Computed values

With r2SCAN+rVV10, we obtain for Rb2HgHCl5 (Cmc21, no. 36) a nearest-neighbour bond length d(H–Cl) of 1.39 angstrom, a nearest-neighbour bond length d(Hg–Cl) of 2.39 angstrom and a nearest-neighbour bond length d(Rb–Cl) of 3.21 angstrom.